Computed values

According to rMS-RPBEl, In2Ni2Au (I4mm, #107) (remark: doubtful: it includes the strain energy of another functional's geometry) has a formation energy of 0.05 eV per atom.

According to r2SCAN with HSE06 band edges, the Sc self-interstitial in magnesium scandium selenide spinel has a zero phonon line (hole capture at charge +2) of 1.28 eV, a relaxation energy (hole capture at charge +2) of 0.24 eV, an emission peak if radiative (hole capture at charge +2) of 1.04 eV and an emission width at 300 K (hole capture at charge +2) of 0.27 eV.

At the HSE06 level, Bi2Sn2Pt2Ir3Hf4ScTe (Cm, #8) shows a theoretical least direct gap of 0.72 eV.

At the r²SCAN level, AuAg2Sr3 (Cmmm, #65) shows an interband ε2 (0.5 eV) of 13, an interband ε2 (0.75 eV) of 3.6, an interband ε2 (1 eV) of 2.8, an interband ε2 (1.25 eV) of 3.2, an interband ε2 (1.5 eV) of 4.2 and an interband ε2 (2 eV) of 7.7.

At the r2SCAN+rVV10 level, InCaRbBr6 (P-31c, #163) shows an energy above hull of 28 meV/atom, a cohesive energy of 3.27 eV/atom and a density of 3.65 g/cm³.

At the r²SCAN level, InZn2Ag6 (C2/c, #15) shows a nearest neighbours (Ag–Zn) of 2.71 Å and a nearest neighbours (Ag–In) of 2.88 Å.

At the r2SCAN+rVV10 level, VBi3Tl3S8 (R-3m, #166) shows a formation energy of -0.56 eV per atom.

At the r²SCAN level, LaPt (Cmcm) shows a mean interband ε2 from 800 to 2500 nm of 14.

At the r2SCAN+rVV10 level, CaNiSn2Ge (I4mm) shows a theoretical band gap of 0.00 eV.

At the r2SCAN with HSE06 band edges level, Ga replacing Ti in TiSe2O6 (P21/c, #14) shows a transition level above valence band (0/-1) of 0.90 eV and a transition level below conduction band (0/-1) of 3.13 eV.

According to r²SCAN, CuTiSc (P4/nmm, #129) has a log moment slope with log volume of -1.55 and a hydrostatic bulk modulus of 96.6 GPa.

According to BEEF-vdW, vanadium replacing Te (site 1 of 3) in α-arsenic telluride (doped with 5.56% vanadium) has a net spin moment of the cell of 3.047 μB and a largest spin moment on one atom of 2.300 μB.

According to r2SCAN+rVV10 with HSE06 band edges, Pm-3n Nb3Te(100) deposited on P-4m2 AlInP2(100) [zincblende (110)] (remark: this method failed a lab check: a barrier's change between two metals on one substrate) has an electron barrier of 1.03 eV and a hole barrier of 1.16 eV.

According to r2SCAN+rVV10, C6H2N14O4 (P21/c, #14) has a nearest neighbours (H–N) of 1.02 Å, a nearest neighbours (O–N) of 1.22 Å, a nearest neighbours (N–N) of 1.31 Å and a nearest neighbours (C–N) of 1.32 Å.

According to r²SCAN, ordered BaMg0.5Zn3.5 (P-4m2, #115) has a width of hyperbolic range of 0.00 eV and a mean interband ε2 from 800 to 2500 nm of 34.

At the r2SCAN+rVV10 level, AlBe2LiTe4 (I-42m, #121) shows a distance to the next valence band of 0.00 eV.

At the band alignment in G0W0 (on r2SCAN's bands) level, melilite-type ZnSr2Ge2O7(101) surface shows a surface ionisation energy by G0W0 at the most stable face of 7.99 eV and a surface electron affinity by G0W0 of 1.91 eV.

At the r²SCAN level, AlPdRbF6 (Pnma, #62) shows a largest spin moment within a sphere of 1.40 μB and a best other order less best altermagnet of -0.1 meV per magnetic atom.

At the r2SCAN+rVV10 level, BeCaI4 (Pnma, #62) shows a formation energy of -1.19 eV per atom.

According to r²SCAN, a disordered solid solution of Gd0.75La1.25O3 (P-3m1, #164) has a mean sizes of spin moments in atomic spheres (Gd) of 6.84 μB.

At the HSE06 + spin-orbit coupling level, hole-type charge carriers in ordered Sr0.75Ca0.25S (Cmmm, #65) shows a Seebeck coefficient at 300 K (doping 1e+18 per cm³) of 529 μV/K, a Seebeck coefficient at 300 K (doping 1e+19 per cm³) of 333 μV/K, a Seebeck coefficient at 300 K (doping 1e+20 per cm³) of 158 μV/K and a Seebeck coefficient at 300 K (doping 1e+21 per cm³) of 62 μV/K.

According to r²SCAN, Zr5Fe4Cu (P4/mmm) has a log moment slope with log volume of 2.93 and a hydrostatic bulk modulus of 106 GPa.

At the HSE06 level, InFeO2Cl2 (Pmm2, #25) shows a theoretical band gap of 3.42 eV.

At the r²SCAN level, NbTi3Si2 (Cmmm, #65) shows a formation energy of -0.71 eV per atom.

According to r2SCAN+rVV10, K3SbTe3 (P213, #198) has a mean Bader charge (K) of 0.79 e, a mean Bader charge (Sb) of 0.46 e and a mean Bader charge (Te) of -0.95 e.

At the r2SCAN with HSE06 band edges level, interstitial In in ScInO3 (R-3) (in the growth that favours it most) (remark: further charges may be stable) shows a formation energy with Fermi level at valence band top (charge +3) of -5.74 eV and a formation energy with Fermi level at valence band top (charge +1) of 2.38 eV.

At the r2SCAN+rVV10 level, Bi2AgCa3 (Pnma, #62) shows a volume of 30.0 Å³ per atom.

According to r2SCAN+U, FeCoSbO6 (P-31c, #163) has an electrons per atom (filled shells, Co 3d) of 6.9, a band centre from the valence band top (filled shells, Co 3d) of -3.74 eV, an electrons per atom (filled shells, Fe 3d) of 5.6, a band centre from the valence band top (filled shells, Fe 3d) of -6.10 eV, an electrons per atom (filled shells, Sb 5s) of 0.7 and a band centre from the valence band top (filled shells, Sb 5s) of -8.05 eV.

At the r2SCAN+rVV10 level, 1L InSe contacted by TiN(100) shows a unrelaxed work of separation of 0.553 J/m², a spacing of 3.03 Å, a work function of the contact of 2.86 eV and a change of vacuum level on adding the sheet of 1.17 eV.

At the r²SCAN level, SnAlZr2 (P21/m, #11) shows a volume of 21.4 Å³ per atom.

At the r2SCAN+rVV10 level, SrLaAuSe2S (Cmcm) shows a bulk over shear modulus of 2.09, a longitudinal sound speed of 3.68 km/s, a transverse sound speed of 1.99 km/s, a mean sound speed of 2.22 km/s, a Debye temperature of 224 K and a minimum lattice thermal conductivity of 0.49 W/(m K).

At the PET-OMat-S+D3(BJ) (machine-learned potential) level, AsCl2Br (P1, #1) (external pressure of 2 GPa) (remark: without LO-TO splitting) shows a highest zone-center phonon of 336 cm⁻¹.